DFT results

Formula, Symmetry, Case, Method, Result
Y2In2S, R-3m, +2% biaxial strain in the (0001) plane, PET-MAD-S 1.6 (machine-learned potential), strain-induced change in total energy 5.589 meV per atom; direction-averaged in-plane stress σip (positive for tension) 1.622 GPa
SrMg2N2, #164, +0.75% [1-100] uniaxial strain, AM05, strain-induced change in total energy 0.380 meV per atom; σ_uniaxial (tensile > 0) 1.230 GPa